Simulation summary

Crystal, Space group, Method, Remark, Result
Sr2SmCu2NbO8, I4/mcm, r2SCAN+U, 4f levels left out, hull distance 0.0 meV atom⁻¹; ρ 6.39 g cm⁻³; net non-4f magnetic moment 0.00 μB per formula unit
RbPaN2, R-3m, DFT (r2SCAN), -, hull distance 0.0 meV atom⁻¹; cohesive energy 5.53 eV/atom; ρ 7.56 g cm⁻³; E_form (SOC) -1.382 eV/atom
Li2U3V2O15, I4_1/amd, DFT (r2SCAN), -, hull distance 0.0 meV atom⁻¹; cohesive energy 6.19 eV/atom; ρ 5.32 g cm⁻³; E_form (SOC) -2.960 eV/atom
Rb2Li3AlO4, Ibam, DFT (r2SCAN), -, hull distance 0.0 meV atom⁻¹; cohesive energy 4.34 eV/atom; ρ 3.55 g cm⁻³
Na2AcIrH8, P-3m1, DFT (r2SCAN), -, hull distance 31 meV atom⁻¹; cohesive energy 3.15 eV/atom; ρ 5.70 g cm⁻³; E_form (SOC) -0.522 eV/atom
LiCuFeO4, Imma, r2SCAN+U, -, hull distance 68 meV atom⁻¹; ρ 4.37 g cm⁻³
Cs2Pa3IrO12, C2/m, DFT (r2SCAN), -, hull distance 51 meV atom⁻¹; cohesive energy 6.14 eV/atom; ρ 6.37 g cm⁻³; E_form (SOC) -2.733 eV/atom
manganese thiophosphate, P2_1/c, DFT (r2SCAN), -, hull distance 40 meV atom⁻¹; cohesive energy 3.72 eV/atom; ρ 2.89 g cm⁻³
C18H10O4, P-1, r2SCAN+rVV10, -, hull distance 237 meV atom⁻¹; cohesive energy 5.61 eV/atom; ρ 1.56 g cm⁻³
CdIn2TiO6, R3, DFT (r2SCAN), -, hull distance 54 meV atom⁻¹; cohesive energy 4.91 eV/atom; ρ 6.56 g cm⁻³
Ag2CrF7, C2/c, r2SCAN+U, -, hull distance 100 meV atom⁻¹; ρ 5.39 g cm⁻³
C12H8IN3, P-1, r2SCAN+rVV10, -, hull distance 405 meV atom⁻¹; cohesive energy 5.10 eV/atom; ρ 2.03 g cm⁻³; E_form (SOC) 0.196 eV/atom
BaCoBr4, I4_1/amd, r2SCAN+U+rVV10, -, hull distance 72 meV atom⁻¹; ρ 3.90 g cm⁻³
C16H12CdN10O6, P-1, r2SCAN+rVV10, -, hull distance 473 meV atom⁻¹; cohesive energy 4.85 eV/atom; ρ 1.94 g cm⁻³
Li4InOsO6, C2, DFT (r2SCAN), -, hull distance 21 meV atom⁻¹; cohesive energy 4.66 eV/atom; ρ 6.05 g cm⁻³; E_form (SOC) -1.834 eV/atom
K6Co2O7, P21/c, r2SCAN+U, -, hull distance 0.0 meV atom⁻¹; ρ 2.84 g cm⁻³
RbPaVO5, C2/c, DFT (r2SCAN), -, hull distance 76 meV atom⁻¹; cohesive energy 6.29 eV/atom; ρ 5.42 g cm⁻³; E_form (SOC) -3.049 eV/atom
Cu2HfTe3, C2/m, DFT (r2SCAN), -, hull distance 0.0 meV atom⁻¹; cohesive energy 4.05 eV/atom; ρ 7.60 g cm⁻³; E_form (SOC) -0.549 eV/atom
Cs2TlNbS4, C2/m, r2SCAN+rVV10, -, hull distance 0.0 meV atom⁻¹; cohesive energy 4.15 eV/atom; ρ 4.29 g cm⁻³; E_form (SOC) -1.257 eV/atom
C14H18MgO, C2/c, r2SCAN+rVV10, -, hull distance 232 meV atom⁻¹; cohesive energy 4.66 eV/atom; ρ 1.32 g cm⁻³
C2H10CeCl3O3, P-1, r2SCAN+rVV10, -, hull distance 81 meV atom⁻¹; cohesive energy 4.01 eV/atom; ρ 2.47 g cm⁻³
Na2In2SnSe6, C2/m, r2SCAN+rVV10, -, hull distance 9 meV atom⁻¹; cohesive energy 3.32 eV/atom; ρ 5.15 g cm⁻³; E_form (SOC) -0.847 eV/atom
Y2BiF11, Ibam, DFT (r2SCAN), -, hull distance 73 meV atom⁻¹; cohesive energy 4.76 eV/atom; ρ 4.56 g cm⁻³; E_form (SOC) -3.283 eV/atom
Te2I2Br2, P1, r2SCAN+rVV10, -, hull distance 63 meV atom⁻¹; cohesive energy 1.98 eV/atom; ρ 4.98 g cm⁻³; E_form (SOC) -0.161 eV/atom
C10H16N6O6, P2_1/c, r2SCAN+rVV10, -, hull distance 380 meV atom⁻¹; cohesive energy 4.44 eV/atom; ρ 1.60 g cm⁻³
KTiVBr6, C2/c, r2SCAN+U+rVV10, -, hull distance 22 meV atom⁻¹; ρ 3.67 g cm⁻³
Cs2SnIBr3, I4mm, r2SCAN+rVV10, -, hull distance 12 meV atom⁻¹; cohesive energy 3.04 eV/atom; ρ 4.08 g cm⁻³; E_form (SOC) -1.470 eV/atom
Ra2LuPuO6, Fm-3m, DFT (r2SCAN), -, hull distance 0.0 meV atom⁻¹; cohesive energy 6.06 eV/atom; ρ 9.76 g cm⁻³; E_form (SOC) -3.351 eV/atom
Y(SeO4)Cl, C2/m, DFT (r2SCAN), -, hull distance 0.0 meV atom⁻¹; cohesive energy 4.67 eV/atom; ρ 3.97 g cm⁻³
C14H15ClN4O, P-1, r2SCAN+rVV10, -, hull distance 226 meV atom⁻¹; cohesive energy 4.87 eV/atom; ρ 1.45 g cm⁻³
LaTeF, P-6m2, DFT (r2SCAN), -, hull distance 0.0 meV atom⁻¹; cohesive energy 5.43 eV/atom; ρ 6.48 g cm⁻³; E_form (SOC) -3.066 eV/atom
Li4UTi3S8, R-3m, DFT (r2SCAN), -, hull distance 19 meV atom⁻¹; cohesive energy 4.74 eV/atom; ρ 3.95 g cm⁻³; E_form (SOC) -1.652 eV/atom